Computed values

crystal & symmetry & theory & result \\
\hline
O3-NaO2Ti & R-3m, No. 166 & PBE & volume of the conventional unit cell (hexagonal axes, 12 atoms) 129.5 Å³ \\
gamma-brass Ag5Zn8 & - & PBEsol & cell volume V 784.7 Å³; number of atoms in the cell 52 \\
bcc Cr & - & LDA & cell volume V 21.76 Å³; number of atoms in the cell 2 \\
OsTa6V & I4/mmm, No. 139 & r²SCAN & unit cell volume 270.4 Å³; number of atoms in the cell 16 \\
NbSSe & P63mc, No. 186 & LDA & unit cell volume 117.4 Å³; number of formula units Z 2 \\
YAlF6 & R-3 & r²SCAN & unit cell volume (hexagonal axes) 351.4 Å³; number of atoms in the cell 24; volume per atom 14.64 Å³ \\
InSSeTi & R3m, No. 160 & SevenNet-0 (machine-learned potential) & unit-cell volume (hexagonal axes, 12 atoms) 269.6 Å³ \\
Hf3NbO8 & P-4m2, No. 115 & PBEsol & conventional cell volume (12 atoms) 128.0 Å³ \\
TlPO4 & I-4 & B1WC & unit-cell volume 211.7 Å³; number of atoms in the cell 12 \\
trigonal Ge2Sr & - & PBE+D3 & conventional cell volume (3 atoms) 74.76 Å³ \\
CuPd2Ti & Pmmn, No. 59 & r²SCAN & unit cell volume (8 atoms) 112.9 Å³ \\
Co4Ge6Hf & I-42m, No. 121 & PET-OMat-S (machine-learned potential) & unit cell volume (Z = 2) 330.4 Å³; volume per atom 15.02 Å³ \\
GaMoTi2 & P4/mmm, No. 123 & rev-vdW-DF2 & volume of the conventional unit cell (Z = 1) 62.46 Å³ \\
Ca4Al6CrO16 & I-4 & r²SCAN & volume of the unit cell 799.7 Å³; number of formula units Z 2 \\
ScCuCoGa & F-43m & PBEsol & unit cell volume 216.0 Å³; number of atoms in the cell 16 \\
Sb2SSe2 & C2/m & HSE06+D3(BJ) & unit cell volume 504.7 Å³; number of atoms in the cell 20 \\